Calculated properties

crystal & space group & functional & remark & E$_{form}$ [eV per atom] & expt. \\
\hline
Mn$_4$RuGa$_5$ & P4/mmm & r2SCAN meta-GGA & - & -0.2 & - \\
NbRuAl & Cmcm & r2SCAN meta-GGA & - & -0.5 & - \\
SnGe$_5$ & P6$_3$mc & HSE06 hybrid DFT & doubtful: it includes the strain energy of another functional's geometry & 0.1 & - \\
Cu2AuGe & Pmma & r2SCAN meta-GGA & - & 0.0 & - \\
Tl2ZrBr5F & I4mm & r²SCAN+rVV10 & - & -1.6 & - \\
Ir2Cu2S3O3 & Cm & r2SCAN meta-GGA & - & -0.5 & - \\
C$_7$H$_6$N$_2$ & P2$_1$ & PET-OMAD-S+D3(BJ) (machine-learned potential) & - & 0.0 & - \\
Cd4BrCl7 & Pm & PET-OMAD-S+D3(BJ) (machine-learned potential) & - & -1.2 & - \\
AuSbO2 & R-3m & DFT (PBEsol) & - & -0.1 & - \\
MgFeSn$_4$ & I4/mcm & r2SCAN meta-GGA & - & 0.1 & - \\
Au$_3$VTe$_4$ & P$\bar{4}$2m & HSE06 hybrid DFT & doubtful: it includes the strain energy of another functional's geometry & -0.1 & - \\
CaCu5-type LaNi$_5$ & P6/mmm & DFT (PBE) & - & -0.3 & formation enthalpy = -158.9 kJ/mol (CaCu5 type) \\
V$_3$GeC & Cmcm & r2SCAN meta-GGA & - & -0.6 & - \\
MnCu$_4$Zn & C2/m & r2SCAN meta-GGA & - & 0.0 & - \\
Ag$_2$CuAlTe$_4$ & I$\bar{4}$ & r²SCAN+rVV10 & - & -0.2 & - \\
TaNb$_2$Ir$_3$ & P4/mmm & r2SCAN meta-GGA & - & -0.6 & - \\